## Ba4Ta2O9(10-10) covered by cubic CdS(110)
r2SCAN+rVV10 with HSE06 band edges results
valence band discontinuity ΔE_v (positive if higher in the film): -0.117 eV
conduction band discontinuity ΔE_c (positive if higher in the film): -3.61 eV

## intermetallic Zr6MoCu [Pmmm]
r2SCAN+SOC results
density of states N(E) averaged over approximately E_F ± 0.2 eV: 1.029 states/eV per atom

## intermetallic Co2Pt [I4/mmm]
DFT-r2SCAN results
ρ: 13.9 g/cc

## CrMoSe2S2 [P-6m2], at T = 600 K
r2SCAN+rVV10 results
100 × F_cubic/F_harmonic at classical thermal displacements: 19
four-phonon percentage of the total scattering rate of heat-carrying phonons: 6
wave-like tunneling share of κ_L in percent: 0.00

## yttrium scandium magnesium carbide (YSc2MgC) [P4/mmm]
DFT-r2SCAN results
V_zz at the Y nucleus: -16.3 ×10²¹ V/m²
yttrium electric field gradient (EFG) asymmetry parameter: 0.00
V_zz at the Sc nucleus: -10.6 ×10²¹ V/m²
scandium electric field gradient (EFG) asymmetry parameter: 0.09
size of the Sc NMR quadrupolar coupling C_Q: 56.6 MHz
highest NQR transition frequency for Sc: 12.1 MHz

## Er(HSO4)3 [P2_1/c]
DFT-r2SCAN results
B/G ratio: 1.23
longitudinal wave speed c_L: 4.10 km/s
speed of sound (transverse waves): 2.57 km/s
average sound velocity: 2.83 km/s
Debye temperature θ_D: 373 K
minimum lattice thermal conductivity κ_min: 1.0 W/(m·K)

## intermetallic HfPdPtAl [F-43m]
DFT-r2SCAN results
average volume per atom: 16.4 A^3/atom

## strontium gallium nitride (Sr3Ga2N4) [Pnna]
DFT-r2SCAN results
highest LO frequency of the IR-active modes: 647 cm⁻¹